First-principles data

ZrFeRh2 [Fm-3m] by DFT (r2SCAN) => density 9.50 g/cm³, energy above competing phases 133 meV/atom, cohesive energy 5.81 eV/atom, states at Fermi level 1.01 per eV per atom
NbGaSi [C2/c] by DFT (r2SCAN) => density 6.82 g/cm³, cohesive energy 5.04 eV/atom, states at Fermi level 0.30 per eV per atom
La2NiPd [Amm2], no spin by DFT (r2SCAN) => density 7.58 g/cm³, cohesive energy 4.69 eV/atom, states at Fermi level 0.74 per eV per atom
TiO<sub>2</sub> (titanium dioxide) [C2] by DFT (r2SCAN) => density 3.05 g/cm³, energy above competing phases 104 meV/atom, cohesive energy 6.68 eV/atom; vs experiment: TiO2 (rutile, P42/mnm): density 4.1 g/cm³ (powder), cohesive energy 6.63 eV per atom
MnCu<sub>2</sub>BeAs [P4/nmm] by r²SCAN+rVV10 => density 7.07 g/cm³, energy above competing phases 71 meV/atom, cohesive energy 3.89 eV/atom, states at Fermi level 0.22 per eV per atom
CaTi<sub>3</sub>N<sub>4</sub> [R-3m] by DFT (r2SCAN) => density 4.78 g/cm³, energy above competing phases 13 meV/atom, cohesive energy 6.19 eV/atom, states at Fermi level 0.27 per eV per atom
Cu<sub>2</sub>Ni<sub>3</sub>O<sub>5</sub> [C2/m] by PBE+U => density 6.36 g/cm³
LiNb<sub>3</sub>In<sub>2</sub> [P4/mmm] by DFT (r2SCAN) => density 7.57 g/cm³, energy above competing phases 25 meV/atom, cohesive energy 4.43 eV/atom, states at Fermi level 0.48 per eV per atom
SrNi<sub>2</sub>P<sub>2</sub> [P4/mmm] by DFT (r2SCAN) => density 5.30 g/cm³, cohesive energy 4.38 eV/atom, states at Fermi level 0.753 per eV per atom
BeV<sub>2</sub>O<sub>6</sub> [I4/mmm] by r²SCAN+U => density 1.68 g/cm³, energy above competing phases 7 meV/atom
ZrGeTe<sub>3</sub>Se [Pnma] by r²SCAN+rVV10 => density 5.99 g/cm³, energy above competing phases 3 meV/atom, cohesive energy 4.08 eV/atom
K<sub>2</sub>B<sub>6</sub>H<sub>6</sub> (potassium hexahydro-closo-hexaborate) [Fm-3m] by DFT (r2SCAN) => density 1.46 g/cm³, energy above competing phases 33 meV/atom, cohesive energy 4.13 eV/atom
Ag2BaGeS4 [I-42m] by r²SCAN+rVV10 => density 4.95 g/cm³, energy above competing phases -31 meV/atom, cohesive energy 4.05 eV/atom; vs experiment: density 4.898 g/cm³ (tetragonal, calculated from X-ray cell)
Bi<sub>2</sub>SI [R-3m] by rev-vdW-DF2 => density 7.19 g/cm³, energy above competing phases 33 meV/atom, states at Fermi level 0.05 per eV per atom
LiAg [Pnma] by DFT (r2SCAN) => density 5.90 g/cm³, energy above competing phases -10 meV/atom, cohesive energy 2.39 eV/atom, states at Fermi level 0.30 per eV per atom; vs experiment: LiAg (CsCl type, Pm-3m): density 5.99 g/cm³
Na<sub>5</sub>InO<sub>4</sub> [Fmmm], no spin by DFT (r2SCAN) => density 3.21 g/cm³, cohesive energy 3.31 eV/atom
LuY(BO<sub>3</sub>)<sub>2</sub> [P2<sub>1</sub>/c] by DFT-PBE => density 5.26 g/cm³, cohesive energy 7.02 eV/atom
RhAgCd<sub>2</sub>H<sub>2</sub> [P4/mmm] by DFT (r2SCAN) => density 9.31 g/cm³, cohesive energy 2.59 eV/atom, states at Fermi level 0.20 per eV per atom
Cs<sub>2</sub>Pb<sub>2</sub>O<sub>3</sub> [I2<sub>1</sub>3] by r²SCAN+rVV10 => density 6.63 g/cm³, energy above competing phases -48 meV/atom, cohesive energy 3.76 eV/atom
BaZnI [P-3m1] by r²SCAN+rVV10 => density 4.76 g/cm³, energy above competing phases 184 meV/atom, cohesive energy 2.79 eV/atom, states at Fermi level 0.53 per eV per atom
Cr5Ga2Si [I4/mcm] by DFT (r2SCAN) => density 6.33 g/cm³, cohesive energy 3.56 eV/atom, states at Fermi level 0.634 per eV per atom
CsMn<sub>2</sub>F<sub>6</sub> [Pnma] by r²SCAN+U => density 4.10 g/cm³, energy above competing phases -4 meV/atom
Y<sub>2</sub>ScRuC<sub>4</sub> [Immm] by DFT (r2SCAN) => density 5.86 g/cm³, cohesive energy 6.58 eV/atom, states at Fermi level 0.40 per eV per atom
MgAgPb [F-43m] by DFT (r2SCAN) => density 7.73 g/cm³, energy above competing phases 74 meV/atom, cohesive energy 2.53 eV/atom, states at Fermi level 0.33 per eV per atom